First-principles data

SnHgZn2S4 (No. 121), -3% biaxial strain in (001), no Poisson relaxation by r2SCAN meta-GGA => hole mass (harmonic mean over directions) 1.476 m_e, energy relative to the unstrained cell 17.49 meV/atom, mean in-plane stress, positive in tension -4.027 GPa
InScZnO4 (No. 160), biaxial ε∥ = -2%, (0001) plane by revTPSS => hole mass (harmonic mean over directions) 1.605 m_e
C18H4Cl4As4S4 (P-1), +1.5% uniaxial strain along [001] by r2SCAN+D3(BJ) (remark: doubtful) => hole mass (harmonic mean over directions) 2.427 m_e
ordered Cd0.6Zn0.4Te (No. 119) by r2SCAN+rVV10 => hole mass (harmonic mean over directions) 0.219 m_e